ordered In<sub>0.75</sub>Ga<sub>1.25</sub>O<sub>3</sub> in No. 230 | r2SCAN | quadrupole coupling size (O) 2.06 MHz | highest NQR line (O) 0.612 MHz
Ba<sub>6</sub>Bi<sub>2</sub>NP in No. 14 | r²SCAN+rVV10 | electrons per atom (filled shells, Ba 5p) 6.0 | band centre from the valence band top (filled shells, Ba 5p) -13.44 eV | electrons per atom (filled shells, Bi 6s) 1.8 | band centre from the valence band top (filled shells, Bi 6s) -9.70 eV | electrons per atom (filled shells, Bi 6p) 4.8 | band centre from the valence band top (filled shells, Bi 6p) -1.19 eV
LaScGa<sub>2</sub> intermetallic in No. 225 | r2SCAN | nearest neighbours (La–Ga) 3.10 Å | nearest neighbours (Sc–Ga) 3.10 Å
V<sub>2</sub>Ni<sub>9</sub>Zn intermetallic in No. 123 | r2SCAN | width of hyperbolic range 0.00 eV | mean interband ε2 from 800 to 2500 nm 64
molybdenum oxydichloride (MoOCl<sub>2</sub>) in No. 12 | r²SCAN+U+rVV10 (remark: in its own antiferromagnetic order) | net moment 0.00 μB per atom
Y<sub>5</sub>Ru<sub>2</sub>Ga intermetallic in No. 140 | r2SCAN | states at the Fermi level per eV per atom of its element (Y 4d) 0.69 | states at the Fermi level per eV per atom of its element (Ru 4d) 0.38 | states at the Fermi level per eV per atom of its element (Ga 4s) 0.019 | states at the Fermi level per eV per atom of its element (Ga 4p) 0.42
tungsten sulfide (W<sub>2</sub>S) in No. 129 | HSE06+D3(BJ) | lowest optical phonon at the zone centre (negative if imaginary) 69.78 cm⁻¹
strontium bismuth oxide (Sr<sub>6</sub>Bi<sub>2</sub>O<sub>11</sub>) in No. 1 | r2SCAN | nearest neighbours (Bi–O) 2.02 Å | nearest neighbours (Sr–O) 2.38 Å
rubidium plutonium fluoride (RbPuF<sub>4</sub>) in No. 62 | r2SCAN | energy of formation -3.78 eV per atom
Ti<sub>2</sub>PdAl<sub>3</sub> intermetallic in No. 166 | PBEsol | calculated band gap 0.00 eV
titanium gold boride (TiAuB) in No. 164, (0001) face | r2SCAN | work function 3.85 eV
Sr<sub>2</sub>IrAl<sub>3</sub> intermetallic in No. 194 | r2SCAN | states at the Fermi level 0.51 per eV per atom
yttrium chromium oxide (YCr<sub>2</sub>O<sub>6</sub>) in No. 162 | r²SCAN+U | magnetisation 0.34 T | spin polarisation at Fermi level 100 %
Y<sub>2</sub>IrSn intermetallic in No. 123 | r2SCAN | energy of formation -0.80 eV per atom
dysprosium molybdenum oxide (Dy<sub>2</sub>Mo<sub>2</sub>O<sub>7</sub>) in No. 88, (100) face, top layer a half-occupied layer of O, then a half-occupied layer of DyMo, a half-occupied layer of O and DyMoO<sub>3</sub> | r²SCAN+U | surface energy 1.40 J/m²
Tm2Ni12P7 in P-6 | r2SCAN | unscreened plasma energy of free electrons 1.92 eV | least unscreened plasma energy over polarisations 1.21 eV | lowest plasmon 20.10 eV | plasmonic quality −ε1/ε2 at 633 nm 0.01 | sunlight absorbed by an opaque piece 46 % | daylight through a 10 nm film 33 %